First-principles data

Q: What does HSE06 hybrid DFT give for Ag2B4O7 [Fdd2, orthorhombic]?
A: The volume of the unit cell (Z = 16) is 2248 Å³ and the volume per atom is 10.81 Å³.